Compound & Symmetry & Theory & Result \\
\hline
Sr2NiPdO5 & Cmc21 & hybrid DFT (HSE06) & largest sphere-integrated Ni moment magnitude 1.62 Bohr magnetons \\
Sr2AgN & Cmcm & DFT (r2SCAN) & net magnetization 0.00 μ_B/atom \\